DFT results

DFT-r2SCAN run on intermetallic Nb3Rh7(100) (C2/m), 13.7 Å slab finished: surface energy = 2.47 J m-2
r²SCAN+rVV10 run on Sc3HfBi4 (Cmmm) finished: absorptive part of the interband relative permittivity at 0.5 eV = 9.4, absorptive part of the interband relative permittivity at 0.75 eV = 12, absorptive part of the interband relative permittivity at 1 eV = 11, absorptive part of the interband relative permittivity at 1.25 eV = 13, absorptive part of the interband relative permittivity at 1.5 eV = 14, absorptive part of the interband relative permittivity at 2 eV = 17
DFT-r2SCAN run on CuAu-I-type MnPd finished: mean linear CTE at room temperature = 12.6 10⁻⁶/K, mean αL (300–1000 K) = 13.2 10⁻⁶/K, direction-averaged linear thermal expansivity at room temperature from a full quasi-harmonic calculation = 13.6 10⁻⁶/K, electronic component αe of the coefficient of thermal expansion = 0.1 10⁻⁶/K, Grüneisen parameter γ at room temperature = 1.96, thermal pressure coefficient γV at room temperature = 5.2 MPa/K
DFT-r2SCAN run on PdV2S5 (C2/m) finished: second-order elastic constant C46 = -1.1 GPa